tetragonal CdN2Si in I-42d by DFT-LDA → lowest optical-branch frequency at the BZ center (negative for an imaginary mode) 127.8 1/cm, mean clamped-ion dielectric constant 5.714, zero-frequency electronic refractive index (directional average) 2.390, birefringence (n_e − n_o) -0.073
rhombohedral CaFHO in R3m by SevenNet-l3i5 (machine-learned potential) → lowest optical-branch frequency at the BZ center (negative for an imaginary mode) 225.7 1/cm
PbCd5Te6 in R3 by GGA-PBEsol → lowest optical-branch frequency at the BZ center (negative for an imaginary mode) 23.04 1/cm
VPt2 in I4/mmm by r²SCAN → lowest optical-branch frequency at the BZ center (negative for an imaginary mode) 107.8 1/cm
orthorhombic Cd2SeTe3Zn2 in Amm2 by GGA-PBEsol → lowest optical-branch frequency at the BZ center (negative for an imaginary mode) 31.03 1/cm
orthorhombic AlCo2NiPtSi in I2_12_12_1 by GGA-PBEsol → lowest optical-branch frequency at the BZ center (negative for an imaginary mode) 87.98 1/cm
chalcopyrite CuInTe2, uniaxial strain ε = -2% along [100] by PET-OMAD-S (machine-learned potential) → lowest optical-branch frequency at the BZ center (negative for an imaginary mode) 45.64 1/cm
tetragonal AlGaMgPd5 in I4mm by PET-OMat-S (machine-learned potential) → lowest optical-branch frequency at the BZ center (negative for an imaginary mode) 98.20 1/cm
monoclinic Au2Br2Cl2Hg in C2, same cell size and shape as Ag2HgCl2Br2 by PET-OMAD-S+D3(BJ) (machine-learned potential) → lowest optical-branch frequency at the BZ center (negative for an imaginary mode) -25.24 1/cm
AgSnSb2 in Cmmm by PET-MAD-S 1.6 (machine-learned potential) → lowest optical-branch frequency at the BZ center (negative for an imaginary mode) 20.66 1/cm
tetragonal HgNa2SiTe4 in I-42m by vdW-DF3-opt2 → lowest optical-branch frequency at the BZ center (negative for an imaginary mode) 19.54 1/cm
rhombohedral Li2RbSb in R-3m by GGA-PBEsol → lowest optical-branch frequency at the BZ center (negative for an imaginary mode) 44.18 1/cm
cubic AlCuIrMg in F-43m by rev-vdW-DF2 → lowest optical-branch frequency at the BZ center (negative for an imaginary mode) 121.6 1/cm
tetragonal Al2BaS4 in I422 by DFT-LDA → lowest optical-branch frequency at the BZ center (negative for an imaginary mode) 44.64 1/cm
cubic BiMnRu2 in Fm-3m by DFT-LDA → lowest optical-branch frequency at the BZ center (negative for an imaginary mode) 165.2 1/cm
orthorhombic CaSe3Sn2 in Immm, sheared by +1.5% between the [001] and [010] axes by PET-OMat-S+D3(BJ) (machine-learned potential) → lowest optical-branch frequency at the BZ center (negative for an imaginary mode) 47.35 1/cm
MgCu4Sn in F-43m, -1% biaxial strain in the (001) plane by PET-OMAD-S (machine-learned potential) → lowest optical-branch frequency at the BZ center (negative for an imaginary mode) 68.96 1/cm
MnCo7 in Im-3m by MEAM (force field) → lowest optical-branch frequency at the BZ center (negative for an imaginary mode) 49.57 1/cm
rhombohedral Al2In3P2Sb3 in R3m, (0001) biaxial strain, ε_∥ = +3%, ε_⊥ = 0 by GGA-PBEsol → lowest optical-branch frequency at the BZ center (negative for an imaginary mode) 30.60 1/cm
orthorhombic MnPd5 in Amm2 by PET-OMat-S (machine-learned potential) → lowest optical-branch frequency at the BZ center (negative for an imaginary mode) 66.91 1/cm
tetragonal As2BaRh2 in I4/mmm, same cell size and shape as BaRh2P2 by SevenNet-l3i5 (machine-learned potential) → lowest optical-branch frequency at the BZ center (negative for an imaginary mode) 88.48 1/cm
rhombohedral Li3S3SbTe in R3m by SevenNet-0 (machine-learned potential) → lowest optical-branch frequency at the BZ center (negative for an imaginary mode) 34.52 1/cm
orthorhombic CdNa2S2Se2Si in Fmm2 by HSE → lowest optical-branch frequency at the BZ center (negative for an imaginary mode) 50.17 1/cm
SrAg4Sb2 in R-3m, +3% uniaxial strain along [11-20] by GGA-PBEsol → lowest optical-branch frequency at the BZ center (negative for an imaginary mode) 42.08 1/cm